Q: What does r2SCAN and r2SCAN+rVV10 give for 4H-gallium(II) selenide?
A: The max. EO coefficient rij is 0.16 pm/V, the largest product of the cubed refractive index and the Pockels coefficient is 2.34 pm/V and the maximum n³r/ε with ε along the applied field is 0.35 pm/V.

Task: estimate the r2SCAN and r2SCAN+rVV10 result for orthorhombic Ba2BiInSe5 (#36).
Answer: max. EO coefficient rij 2.92 pm/V, largest product of the cubed refractive index and the Pockels coefficient 60.6 pm/V and maximum n³r/ε with ε along the applied field 1.78 pm/V

Q: What does r2SCAN and r2SCAN+rVV10 give for orthorhombic Sr2ZnSb2 (#36)?
A: The max. EO coefficient rij is 2.82 pm/V, the largest product of the cubed refractive index and the Pockels coefficient is 92.3 pm/V and the maximum n³r/ε with ε along the applied field is 5.42 pm/V.

Task: estimate the DFT (r2SCAN) result for SnGe2Si (I-42d).
Answer: max. EO coefficient rij 0.44 pm/V, largest product of the cubed refractive index and the Pockels coefficient 28.7 pm/V and maximum n³r/ε with ε along the applied field 1.75 pm/V

Task: estimate the DFT (r2SCAN) result for gamma-manganese tetraphosphide.
Answer: max. EO coefficient rij 2.05 pm/V, largest product of the cubed refractive index and the Pockels coefficient 152 pm/V and maximum n³r/ε with ε along the applied field 6.52 pm/V

Q: What does DFT (r2SCAN) give for Cu2GaAlSe2S2 (C2)?
A: The max. EO coefficient rij is 1.97 pm/V, the largest product of the cubed refractive index and the Pockels coefficient is 39.0 pm/V and the maximum n³r/ε with ε along the applied field is 4.10 pm/V.

Q: What does r2SCAN and r2SCAN+rVV10 give for tetragonal Al2TeSe2 (#109)?
A: The max. EO coefficient rij is 0.79 pm/V, the largest product of the cubed refractive index and the Pockels coefficient is 9.74 pm/V and the maximum n³r/ε with ε along the applied field is 1.38 pm/V.

Task: estimate the DFT (r2SCAN) result for Sn3(PO4)F3 (R3).
Answer: max. EO coefficient rij 6.48 pm/V, largest product of the cubed refractive index and the Pockels coefficient 40.2 pm/V and maximum n³r/ε with ε along the applied field 2.17 pm/V